First-principles data

tetragonal Na2CdSiS4 in I-42m
functional: DFT-r2SCAN
effective mass of electrons: 0.28 m₀

interface between largely disordered Sr3Cr and a-ZrO2, with 2 O/nm² at the interface
functional: DFT-r2SCAN
remark: a learned potential made the glass
workfunction of the detached gate metal: 2.907 eV
W_sep (unrelaxed): 3.299 J/m²

cubic Li2PtH6 in Fm-3m, -1% uniaxial deformation along [110]
functional: HSE06+BSE
refractive index at 589 nm including excitonic effects: 2.265

monoclinic BaW2TeO9 in P21, Te-site vacancy
functional: r2SCAN with HSE06 band edges
N_unpaired (q = +2): 0.00
N_unpaired (q = +1): 1
N_unpaired (q = 0): 2
N_unpaired (q = -2): 0.00
N_unpaired (q = -4): 0.00

MgZrRh in Pnma, (001) surface, 12.2 Å film
functional: DFT-HSE06
work function: 3.41 eV

cubic Si3As4 in P-43m, negative charge carriers (e⁻)
functional: r2SCAN + SOC
remark: The undoped crystal's own electrons and holes change the coefficient by 10 μV/K or more up to 10¹⁸ per cm³ at 600 K and up to 10¹⁹ at 900 K, and the second set's often at heavier doping and lower temperature too. Those values hang on the gap, and on giving electrons and holes the same relaxation time. r2SCAN usually makes a gap too narrow. HSE06 gives these bands a gap of 0.92 eV
Seebeck coefficient (1e+18 cm⁻³ doping, 900 K): -68 μV/K
Seebeck coefficient (1e+19 cm⁻³ doping, 900 K): -328 μV/K
Seebeck coefficient (1e+20 cm⁻³ doping, 900 K): -223 μV/K
Seebeck coefficient (1e+21 cm⁻³ doping, 900 K): -87 μV/K

rhombohedral K3PbPu3S8 in R-3m
functional: r2SCAN+rVV10
net magnetic moment μ: 0.30 μB/atom

tetragonal PaAsSe in I4/mmm
functional: DFT-r2SCAN
magnitude of m_s(Pa) with SOC: 0.57 μ_B

rhombohedral ordered Sr0.5Ca0.5F2 in R-3m, (0001) surface plane, outermost layer F, subsurface Sr, from the bulk band edges
functional: DFT-HSE06
surface electron affinity (EA): 0.23 eV

orthorhombic LaSc5Zn6 in Immm
functional: DFT-r2SCAN
J_s: 0.043 T
spin polarization P at the Fermi energy: 13 %

monoclinic BaY2Si2S8 in Cc
functional: DFT-r2SCAN
first-neighbor distance r(Si–S): 2.10 angstrom
first-neighbor distance r(Y–S): 2.72 angstrom
first-neighbor distance r(Ba–S): 3.06 angstrom

monoclinic HfO2(11-1)/monoclinic TaON(11-1) interface
functional: r2SCAN+rVV10 with HSE06 band edges
valence-band edge of HfO2 above that of TaON: -1.09 eV
conduction-band edge of HfO2 above that of TaON: 1.50 eV

tetragonal BaCuPS4 in I-4
functional: r2SCAN+rVV10 and r2SCAN
centre of the most intense infrared absorption band: 515 cm⁻¹
infrared intensity I_IR of the strongest IR-active phonon: 1010 km/mol
total intensity of the IR-active modes: 1975 km/mol
highest polar longitudinal optical phonon frequency: 541 cm⁻¹

orthorhombic ThReB4 in Cmmm, negative charge carriers (e⁻)
functional: HSE06 + SOC
Seebeck coefficient (1e+18 cm⁻³ doping, 300 K): -4 μV/K
Seebeck coefficient (1e+19 cm⁻³ doping, 300 K): -4 μV/K
Seebeck coefficient (1e+20 cm⁻³ doping, 300 K): -4 μV/K
Seebeck coefficient (1e+21 cm⁻³ doping, 300 K): -4 μV/K

cubic BaSrNiSbO6 in F-43m, biaxial ε_∥ = +2%, (001) plane
functional: DFT-r2SCAN
DOS near E_F (about ±0.2 eV): 0.172 states/eV per atom
strain energy per atom: 8.034 meV atom⁻¹
average of the two in-plane principal stresses (tension taken as positive): 5.314 GPa

monoclinic Ca2InSbO6 in C2/m
functional: DFT-HSE06
minimum optical phonon frequency ω_min at the Γ point (imaginary modes negative): 61.45 cm⁻¹